DFT results

orthorhombic AgRhCaSrN (No. 47) by LDA -> transverse speed of sound in a polycrystal 2.709 km/s, elastic Debye temperature 335.4 K